CaRu₂O₆ (P-31m), (10-11) surface plane, terminated by a half-occupied layer of Ca, with O beneath by r²SCAN → outer atoms move out from slab middle (Ca) -0.84 Å
Cs₂AlP₃O₁₀ (P2₁/c), T = 600 K by r²SCAN → lattice thermal conductivity (a) 0.53 W/(m K), lattice thermal conductivity (b) 0.63 W/(m K), lattice thermal conductivity (c) 0.79 W/(m K)